{"compound": "CdSn₃Se₄", "space_group": "R3̄m", "method": "PET-OMAD-S (machine-learned potential)", "formation enthalpy [eV per atom]": -0.45}